Compound, Space group, Functional, Result
rhombohedral Pd-Ag compound Pd4Ag, R-3m, PBEsol+DMFT, electronic heat capacity coefficient γ 19.805 mJ/(mol K²)
Cu4Au11Zn9, Cmmm, r2SCAN meta-GGA, energy above hull 30 meV/atom; cohesive energy 2.93 eV/atom; states at Fermi level 0.25 per eV per atom; unenhanced Sommerfeld coefficient 14.2 mJ/(mol K²); density 13.64 g/cm³; formation energy with spin-orbit coupling -0.166 eV/atom
trigonal calcium magnesium sulfide CaMg2S3, P-3m1, r2SCAN meta-GGA, vibrational entropy (50 K) 6.0 J/(mol K); vibrational entropy (100 K) 36.6 J/(mol K); vibrational entropy (200 K) 105.6 J/(mol K); vibrational entropy (298 K) 157.2 J/(mol K); vibrational entropy (600 K) 256.8 J/(mol K); vibrational entropy (1000 K) 331.8 J/(mol K)
tetragonal W-Mn-Pt compound WMn2Pt9, P4/mmm, r2SCAN meta-GGA, energy above hull 6 meV/atom; cohesive energy 5.90 eV/atom; states at Fermi level 0.54 per eV per atom; unenhanced Sommerfeld coefficient 15.2 mJ/(mol K²); density 18.76 g/cm³; formation energy with spin-orbit coupling -0.416 eV/atom